When GeLa4Mg3 [P4/mmm, no. 123] is calculated with PET-OMAD-S (machine-learned potential), the softest optical mode frequency at q = 0 (negative if unstable) is 46.04 cm^-1.

When ordered In2Se2.5S0.5 [Pm, no. 6] (on the lattice of Sc4Se5S) is calculated with r2SCAN, the softest optical mode frequency at q = 0 (negative if unstable) is 29.09 cm^-1.

We ran r2SCAN on Cs2La2OSe3 [P3m1, no. 156] and found that its softest optical mode frequency at q = 0 (negative if unstable) is 16.83 cm^-1.

We ran PET-OMat-S (machine-learned potential) on K2PbSb2Sn [P3m1, no. 156] (on the lattice of K2PbSnAs2) and found that its softest optical mode frequency at q = 0 (negative if unstable) is 34.90 cm^-1.

We ran r²SCAN+D3(BJ) on As2SSe2 [R-3m, no. 166] (+1.5% biaxial strain in the (0001) plane) and found that its softest optical mode frequency at q = 0 (negative if unstable) is 23.50 cm^-1.

We ran LDA on Al2NP [P-4m2, no. 115] and found that its softest optical mode frequency at q = 0 (negative if unstable) is 213.8 cm^-1.

We ran PBEsol on As2SSc3 [P-3m1, no. 164] and found that its softest optical mode frequency at q = 0 (negative if unstable) is 123.7 cm^-1, its ρab (phonon-limited, 300 K) is 19.25 μΩ-cm, its phonon resistivity ρph parallel to c at room temperature is 21.45 μΩ-cm, its electron-phonon coupling strength λ is 0.257 and its electron mean free path (EMFP) at room temperature is 9.692 nm.

When HfTi2GaB [P4/mmm] is calculated with r2SCAN, the softest optical mode frequency at q = 0 (negative if unstable) is 105.8 cm^-1.